First-principles data

HSE06 predicts that C12H16AgBF4N4O2(001) in P-4, tetragonal (terminated by 2 H, with 2 H, 2 C, 2 H (out of H2N2), C2O, 2 H, 2 C, 2 N (out of H2N2), 2 F and AgB beneath, from the bulk band edges) has a VBM depth below vacuum of 4.81 eV.
HSE06 predicts that β-triboron silicide(110) (B-terminated, with 2 B beneath, from the bulk band edges) has a VBM depth below vacuum of 5.21 eV.
HSE06 gives CaLa2Se4(100) in I-42d, tetragonal (terminated by half a layer of Ca, with 2 Se beneath, from the bulk band edges) a VBM depth below vacuum of 4.94 eV.
r2SCAN gives the (011) surface of BaF4 in P21/m (ending in half a plane of F over half a plane of F and F, from the bulk band edges) a VBM depth below vacuum of 8.94 eV.
HISS gives TlHClBr(010) in Cm, monoclinic (film thickness 10.0 Å) a VBM depth below vacuum of 6.96 eV.
r2SCAN gives WSiP3(0001) in R3m, rhombohedral a VBM depth below vacuum of 5.14 eV.
r²SCAN+rVV10 predicts that tetradymite Bi14Te13S8(0001) has a VBM depth below vacuum of 5.71 eV.
r2SCAN predicts that LaBiAl2O6(110) in Imm2, orthorhombic (terminated by Bi0.5O1.5 (out of BiO2), with Al beneath, from the bulk band edges) has a VBM depth below vacuum of 6.78 eV.